1. Zn2Ba2F9 (Pnma, #62): HSE06 hole effective mass along the heaviest direction 36 mₑ, valence band DOS mass 5.9 mₑ, effective valence band density of states (300 K) 3.6e+20 cm^-3